First-principles data

Crystal  Symmetry  Functional  Remark  Result
tetragonal Na2CdZnBr4 (sodium cadmium zinc bromide)  I-42m, No. 121  G0W0@HSE06  -  minimum direct G0W0 band gap (HSE06 starting point) 4.62 eV; G0W0 offset of the lowest direct gap above the band gap (HSE06 starting point) 0.72 eV
La0.59Lu0.31Hf0.1O1.55 glass  -  r2SCAN+rVV10  a learned potential made the glass  density (d) 7.269 g/cm³; elastic modulus 90.173 GPa; mean coordination of the cations 6.090; mean bond length 2.348 angstrom; formation energy E_f -3.690 eV per atom
1L-WTeSe/1L-PtSe2  -  r2SCAN+rVV10 with HSE06 band edges  this method failed a lab check: barrier for holes  VBO (PtSe2 relative to WTeSe) -0.412 eV
cubic intermetallic CaScMgIn  F-43m, No. 216  DFT-r2SCAN  -  imaginary part of the interband dielectric function at 3 eV 13; imaginary part of the interband dielectric function at 5 eV 5.3
W3Mo  P2/m  DFT-r2SCAN  -  dNN(W–Mo) 2.74 angstrom; W–W nearest-neighbor distance 2.74 angstrom
monoclinic Ag2TeSeS2  Cc, No. 9  DFT-r2SCAN  -  ΔE(VB1–VB2) 0.18 eV
monoclinic ordered Mg2.5Zn2.5Rh  C2/m, No. 12  DFT-r2SCAN  -  Rh 4d partial density of states at the Fermi level per eV per Rh atom 0.52; Zn 3d partial density of states at the Fermi level per eV per Zn atom 0.007
monoclinic ordered ZrSe0.25S0.75  C2, No. 5  SevenNet-0+D3(BJ) (machine-learned potential)  -  mean atomic volume 18.2 Å³ per atom